Calculated properties

GaAl3SbPAs2 (space group Imm2), Imm2 order with 100% unlike pairs
functional: GGA-PBEsol
calculated bandgap energy: 0.47 eV